r²SCAN shifted to the HSE06 gap run on Ba2ZnMoN4 (Pmmn) finished: computed absorption threshold measured from the band-gap energy = 0.05 eV, direct-transition absorption onset at α = 10 × 10⁴ cm⁻¹ = 3.76 eV, α_direct at λ = 589 nm = 0.00 per μm, ideal solar cell efficiency for a 0.5 μm thick absorber with direct absorption only = 16.8 %
r²SCAN+rVV10 shifted to the HSE06 gap run on LiIn4Cl5 (I4/m) finished: computed absorption threshold measured from the band-gap energy = 0.07 eV, direct-transition absorption onset at α = 10 × 10⁴ cm⁻¹ = 3.14 eV, α_direct at λ = 589 nm = 0.00 per μm, ideal solar cell efficiency for a 0.5 μm thick absorber with direct absorption only = 12.5 %
r²SCAN shifted to the HSE06 gap run on LiSrCeS3 (Pnma) finished: computed absorption threshold measured from the band-gap energy = 0.09 eV, direct-transition absorption onset at α = 10 × 10⁴ cm⁻¹ = 4.75 eV, α_direct at λ = 589 nm = 0.00 per μm, ideal solar cell efficiency for a 0.5 μm thick absorber with direct absorption only = 5.3 %
r²SCAN+rVV10 shifted to the HSE06 gap run on Cs4ZnBi2 (C2221) finished: computed absorption threshold measured from the band-gap energy = 0.52 eV, direct-transition absorption onset at α = 10 × 10⁴ cm⁻¹ = 2.05 eV, α_direct at λ = 589 nm = 13 per μm, ideal solar cell efficiency for a 0.5 μm thick absorber with direct absorption only = 17.9 %